Calculated properties

SevenNet-l3i5 (machine-learned potential) gives Zn2Sc2Zr (I4/mmm) a volume of the conventional unit cell of 202.4 Å³ and a number of formula units Z of 2.
DFT (PBEsol) gives CdGeN2 (R-3m) a unit cell volume (hexagonal axes, 12 atoms) of 190.7 Å³.
LAK gives A15 Cr3Ga (Pm-3n) a cell volume (Z = 2) of 120.6 Å³.
r²SCAN+rVV10 predicts that Ba2H (P-4m2) has a unit cell volume of 123.4 Å³ and a number of atoms in the cell of 3.
DFT (r2SCAN) predicts that MgBC (P6_3/mmc) has a cell volume (Z = 2) of 51.96 Å³.
r²SCAN+rVV10 gives HgCrO4 (P21/c) a conventional cell volume of 330.2 Å³, a number of formula units Z of 4 and a volume per atom of 13.76 Å³.
r²SCAN+rVV10 predicts that Cs2SnSbH (P2_1/m) has a unit cell volume (Z = 2) of 379.2 Å³.
DFT-LDA predicts that CdHgSe2 (P-4m2) has a cell volume of 111.1 Å³, a number of formula units Z of 1 and a volume per atom of 27.76 Å³.